With PBEsol, we obtain for Al3 Co1 Pt2 (P4/mmm, #123) (-1.5% strain applied along the [110] axis) a lowest zone-center optical phonon frequency (negative if imaginary) of 50.20 cm⁻¹.
With r2SCAN, we obtain for As2 Ca1 Ti1 (R-3m, #166) an ε1 at 633 nm of 3.1 and an imaginary permittivity ε″ at 633 nm of 8.5.
Calculations on Mn4 N12 O1 P6 (I-43m, #217) with r2SCAN yield a Curie–Weiss θ of -334 K.
Calculations on S4 Se2 W3 (P3m1, #156) with r²SCAN and r²SCAN+rVV10 (remark: signs depend on the cell's orientation) yield a bare electronic contribution to r33 of 0.64 pm/V, a bare electronic contribution to r51 of -0.17 pm/V, a bare electronic contribution to r22 of 0.07 pm/V and a bare electronic contribution to r13 of -0.06 pm/V.
Calculations on silver ferrite (AgFeO2) (C2/c, #15) with r²SCAN+U shifted to the HSE06 gap yield a computed optical absorption onset relative to Eg of 0.32 eV, a photon energy hν at the 10 per micron onset of direct absorption of 2.93 eV, a direct contribution to the absorption coefficient at 589 nm of 0.00 per μm and an ideal PCE at 0.5 μm absorber thickness (direct transitions only) of 11.1 %.
Calculations on Bi2 Ni1 O8 Sb1 (Cmmm, #65) with r²SCAN+U yield an electronic DOS at the Fermi energy of 0.13 per eV per atom.
Calculations on Li1 Na1 Te4 Y2 (P2/m, #10) with r²SCAN+rVV10 shifted to the HSE06 gap yield a computed optical absorption onset relative to Eg of 1.07 eV, a photon energy hν at the 10 per micron onset of direct absorption of 2.94 eV, a direct contribution to the absorption coefficient at 589 nm of 0.00 per μm and an ideal PCE at 0.5 μm absorber thickness (direct transitions only) of 4.0 %.
Calculations on Cu2 O2 Sc1 Se2 Y1 (P4mm, #99) with r2SCAN yield an ωLO,max of 594 cm⁻¹.
With r2SCAN, we obtain for Ba2 In3 Pd1 Pt4 (P-4m2, #115) an electronic density of states N(EF) with SO coupling of 0.48 per eV per atom.
Calculations on a neutral Tb vacancy (VTb) in Fe2 Si2 Tb1 (I4/mmm, #139) (25 atoms per supercell) with PBEsol (remark: not the ground state) yield an average outward displacement of the defect's nearest neighbors of -0.002 angstrom and a maximum host-atom displacement Δr_max of 0.026 angstrom.
With r2SCAN, we obtain for As1 Ca2 Mg1 P1 (Cmc21, #36) a computed VBM–CBM gap of 1.6 eV.
With r²SCAN shifted to the HSE06 gap, we obtain for In3 Na3 O8 Sn1 (R-3m, #166) a no(589 nm) of 1.89 and a nc(589 nm) of 1.79.
Calculations on CuWO4 (P-1) with r²SCAN shifted to the HSE06 gap yield a refractive index at 589 nm in a direction 23° from the a axis of 1.96, a refractive index (589 nm, 55° from c) of 2.09 and a refractive index (589 nm, 35° from c) of 2.14.
With MS-B86bl, we obtain for Co9 Ti1 V1 W1 (R3m, #160) (remark: doubtful: it includes the strain energy of another functional's geometry) a ΔEf of -0.2 eV/atom.
Calculations on an O vacancy (VO) in K2NiF4-type calcium orthogermanate (4e site (0, 0, 0.16)) with DD-RSH-CAM (remark: further charges may be stable) yield a (0/2+) defect level above the top of the valence band of 4.29 eV and a (0/2+) defect level below the bottom of the conduction band of 2.35 eV.
With HSE06, we obtain for Al1 In1 Li2 S3 Se1 (P1, #1) ((001) plane strained biaxially by -0.8%) a computed direct gap Eg,dir of 3.775 eV, an energy difference ΔE with respect to the unstrained lattice of 0.387 meV/atom and an average in-plane stress (tensile positive) of -0.355 GPa.
With r2SCAN, we obtain for Li3Zn2SbO6 (C2/m) a bulk modulus of 115 GPa.
Calculations on Al4 Ca2 Cu1 Pt1 (Amm2, #38) with r2SCAN yield an electronic density of states N(EF) with SO coupling of 0.39 per eV per atom and a cohesive energy including spin-orbit coupling of 4.09 eV/atom.
With r2SCAN, we obtain for Fe6 Si5 Ti1 (Immm, #71) an interband imaginary permittivity ε″ at 3 eV of 24 and an interband imaginary permittivity ε″ at 5 eV of 9.1.
Calculations on Ca2TaN3 (Cmc21) with r2SCAN yield a maximum phonon frequency of 858 cm⁻¹, an average phonon frequency ⟨ω⟩ of 356 cm⁻¹, a θD (from mean phonon frequency) of 683 K, a maximum phonon gap of 50 cm⁻¹, an E_ZPE of 66.3 meV/atom and a gravimetric heat capacity at constant volume (298 K) of 0.379 J g⁻¹ K⁻¹.
Calculations on Zr2InC MAX phase (P63/mmc, #194) with r2SCAN yield a ΔEf of -0.8 eV/atom.
Calculations on K2Mg3Cl8 (C2/m) with r²SCAN+rVV10 yield a hull distance of 23 meV/atom, an energy of cohesion of 3.62 eV/atom and a ρ_calc of 2.14 g/cm3.
Calculations on a Se vacancy (VSe) in Se5 Si2 Sr2 (P21/c, #14) (at (0.09, 0.08, 0.94), Wyckoff 4e, for the growth condition that minimizes the defect's E_f) with r²SCAN+rVV10 with HSE06 band edges (remark: further charges may be stable) yield a defect formation enthalpy with the Fermi energy at midgap of 1.35 eV.
With r²SCAN+rVV10+SOC, we obtain for Ag1 K3 Se4 Zn2 (Cm, #8) a ΔEf of -0.9 eV/atom.
With r²SCAN+rVV10, we obtain for Ag1 Cd1 Rb1 Se2 (Cmme, #67) a hull distance of 22 meV/atom, an energy of cohesion of 2.94 eV/atom and a ρ_calc of 5.39 g/cm3.
With r2SCAN, we obtain for Cu1 Hf1 Ni4 (F-43m, #216) an electronic DOS at the Fermi energy of 0.59 per eV per atom.
With r2SCAN, we obtain for S3 Sm1 Tb1 (Pnma, #62) a conduction-band density-of-states effective mass of 0.39 mₑ, a Nc at 300 K of 6e+18 cm^-3, an energy separation to the next conduction band of 0.63 eV, a hole effective mass mh* of 0.89 mₑ, a density of states effective mass of holes of 2.4 mₑ and an effective valence band density of states (300 K) of 9.1e+19 cm^-3.
Calculations on Se3S (P1) with r²SCAN+D3(BJ) (remark: doubtful) yield an electron band mass of 0.61 mₑ.
Calculations on Au1 Lu1 O2 (R-3m, #166) with HSE06 yield a volume of 16 A^3/atom.
Calculations on Ge at the Ga position (GeGa) in Ga1 Nb1 Zn2 (P4/mmm, #123) (1/8 substitution) with PBEsol yield a density of states N(E) averaged over approximately EF ± 0.4 eV of 0.239 states/eV per atom.
With r²SCAN+U, we obtain for Ra2LaCu2CoO7 (Pmmm) a per-atom electron population of the occupied Co(3d) states of 7.1, a cobalt 3d band centre (filled states only, valence band top at zero) of -3.63 eV, a per-atom electron population of the occupied O(2p) states of 5.1 and an oxygen 2p band centre (filled states only, valence band top at zero) of -2.36 eV.
Calculations on Ag4B9Se9 (P-1) with HSE06 yield a computed smallest valence-to-conduction band separation at the same k-point of 2.06 eV and a computed SOC-corrected band gap of 1.73 eV.